r²SCAN gives MoZn3 (P6_3/mmc) a permittivity at 633 nm (ε1) of 11 and a permittivity at 633 nm (ε2) of 19.

r²SCAN gives KEuPd4 (F-43m) a permittivity at 633 nm (ε1) of -2.0 and a permittivity at 633 nm (ε2) of 16.

r²SCAN gives YAg6Ga2 (P4/mmm) a permittivity at 633 nm (ε1) of -14 and a permittivity at 633 nm (ε2) of 11.

r²SCAN gives Sr2Au4InSi3 (P-4m2) a permittivity at 633 nm (ε1) of -1.2 and a permittivity at 633 nm (ε2) of 16.